Calculated properties

formula  space group  case  theory  remark  result
tetragonal Cu2ZnGeSe4(001) deposited on orthorhombic Sb2S3(100)  -  -  r²SCAN+rVV10  -  interfacial work of separation 0.41 J m⁻²; d_min (film–substrate) 2.22 Å; interface dipole 0.38 eV
potassium chromite  No. 194  -  r²SCAN+U  -  incompressibility 128 GPa
Rb2Pb2AsP  P3m1  -  r²SCAN+rVV10  -  average volume of rubidium atoms by Bader partitioning 29.9 Å^3; average volume of lead atoms by Bader partitioning 37.5 Å^3; average volume of arsenic atoms by Bader partitioning 34.5 Å^3; average volume of phosphorus atoms by Bader partitioning 32.8 Å^3
dicesium pentasulfide  No. 19  -  r²SCAN and r²SCAN+rVV10  -  ε_∞ 3.79; ionic contribution to the dielectric constant 2.28; refraction index 1.95; linear birefringence 0.138; R (below E_g) 0.103; high-frequency polarizability α_∞ 25.1 Å³ per formula unit
AgAuGa2S4  No. 17  periodic 2/2 multilayer  PBEsol  -  average distance from Au to its 4 nearest neighbors 2.486 Å
LaNiNpO6  No. 163  -  r²SCAN+U  -  electron occupation of the 6d subshell per neptunium atom 1.7; occupied Np 6d band centre relative to the VBM -3.90 eV; electron occupation of the 5f subshell per neptunium atom 3.5; occupied Np 5f band centre relative to the VBM -2.32 eV; electron occupation of the 2p subshell per oxygen atom 4.6; occupied O 2p band centre relative to the VBM -2.50 eV
Tb2MnGa6  No. 225  -  r2SCAN  -  average volume of terbium atoms by Bader partitioning 17.6 Å^3; average volume of manganese atoms by Bader partitioning 13.6 Å^3; average volume of gallium atoms by Bader partitioning 19.5 Å^3
Co2Cu5Al  R-3m  -1.5% uniaxial strain along [0001]  r2SCAN  -  net magnetization 0.4 Bohr magnetons per atom
AuInS2  No. 72  -  r²SCAN+rVV10  -  closest Au–S contact distance 2.32 Å; closest In–S contact distance 2.50 Å
H  P63/mmc  -  sX-LDA  -  lowest ω_opt(Γ) (< 0 if imaginary) -202.3 cm⁻¹
NiFe3V2(PO4)6  P1  -  r²SCAN+U shifted to the HSE06 gap  -  calculated E_onset − E_g 0.06 eV; direct absorption onset at α = 10 μm⁻¹ 1.92 eV; α_direct at λ = 589 nm 2.8 per μm; ideal solar cell efficiency η (thickness L = 0.5 μm, direct absorption) 23.5 %
I-copper(I) tetrathiomolybdate  No. 121  at T = 600 K  r²SCAN+rVV10  -  median group velocity v_g of the heat carriers in the direction of maximum thermal conductivity 2.1 km s⁻¹; median lifetime of heat-carrying phonons along the direction of highest thermal conductivity 6.1 ps
BaPt2GaSn  No. 129  -  r2SCAN  -  modulus of the gallium nuclear quadrupole coupling e²Qq/h 16.0 MHz; highest nuclear quadrupole resonance frequency of gallium 8.02 MHz; asymmetry parameter η of the Sn EFG tensor 0.00
Zr2CrPt9  No. 123  -  r2SCAN  -  saturation magnetic polarisation J_s 0.20 T; spin polarization ratio at the Fermi level 44 %
Fr2RbLuF6  No. 225  (110)-oriented surface, slab thickness = 6.8 Å  r²SCAN+D3(BJ)-ATM  -  calculated lowest direct bandgap 5.169 eV
Cu6Zn3Ga  P21/m  -  r2SCAN  -  volume 12 Å³/atom
Np3S5  No. 62  -  r2SCAN  -  E_hull 0.0 meV per atom; crystal binding energy relative to isolated atoms 5.59 eV per atom; crystallographic density D_x 8.06 g/cc; formation enthalpy with spin-orbit coupling -2.064 eV per atom
KCaF3  Pnma  interstitial H  HSE06  -  (-1/+1) thermodynamic transition level above the valence band edge 6.31 eV; (-1/+1) thermodynamic transition level below the conduction band edge 2.66 eV
TiAl2  No. 191  -  SevenNet-l3i5 (machine-learned potential)  -  lowest ω_opt(Γ) (< 0 if imaginary) 176.1 cm⁻¹
Pb3O4  Pbam  -  r²SCAN shifted to the HSE06 gap  -  calculated E_onset − E_g 0.72 eV; direct absorption onset at α = 10 μm⁻¹ 3.35 eV; α_direct at λ = 589 nm 0.00 per μm; ideal solar cell efficiency η (thickness L = 0.5 μm, direct absorption) 7.0 %
Sc2In2Al3N7  Cm  -0.8% uniaxial strain along [010]  r2SCAN  -  maximum first-shell Sc–neighbour separation r_max 2.324 Å; mean ε_trans 0.260 %
C12H36Cl12O6S6Tc3  No. 2  P = 3 GPa  HSE06  -  calculated energy band gap 2.9 eV
BaCoP2O7  No. 2  at T = 300 K  r²SCAN+U  -  heat-carrier mean free path (median) 16 nm; thermal-conductivity-weighted median phonon group velocity 2.5 km s⁻¹; median lifetime of heat-carrying phonons 6.2 ps
Ba2CuUS5  No. 36  -  r²SCAN+rVV10  -  net magnetization 0.0 Bohr magnetons per atom
Ba2Pd5Ga3  No. 72  -  r2SCAN  -  average volume of barium atoms by Bader partitioning 24.7 Å^3; average volume of palladium atoms by Bader partitioning 22.5 Å^3; average volume of gallium atoms by Bader partitioning 16.7 Å^3
In8P4As3Sb  No. 156  Se_As center (site 3 of 3), 1 out of 9  HSE06  -  calculated energy gap between occupied and unoccupied states 0.000 eV
Sr2Pb2ErCu3O8  No. 123  -  r²SCAN+U  4f levels left out  E_hull 18 meV per atom; crystallographic density D_x 7.85 g/cc; total magnetization excluding 4f moments 0.00 μB per formula unit; formation enthalpy with spin-orbit coupling -1.976 eV per atom
Na3Mg2TaO6  C2/m  -  r2SCAN  -  hole mass along the a-axis 1.8 m₀; hole mass along the b-axis 2.0 m₀; out-of-plane hole effective mass (⊥ ab) 9.1 m₀
KHgSbBr6  No. 149  antimony-121 Mössbauer spectra  r²SCAN+rVV10  -  antimony isomer shift referenced to InSb -9.90 mm/s; electric quadrupole interaction parameter eQV_zz for antimony -0.02 mm/s; V_zz at the Sb nucleus 0.041 ×10²¹ V/m²; asymmetry parameter η of the Sb EFG tensor 0.00
YB  No. 63  -  r2SCAN  -  heat of formation -0.5 eV per atom
Sn(SCN)2  P-1  -  r²SCAN+rVV10  -  dE_g/dP -69.7 meV/GPa; calculated volumetric deformation potential of the energy gap 0.98 eV; calculated logarithmic volume derivative of the minimum direct bandgap 0.97 eV; bulk modulus −V(∂P/∂V) 14.1 GPa
WMo3S2Te6  No. 44  neutral W_i center, 24-atom cell, μ_i = μ_i(pure element)  r²SCAN+rVV10  doubtful: the cells may differ in a second way, such as a distortion that only some of them made, so their differences needn't come from the stated change  formation energy 4.1 eV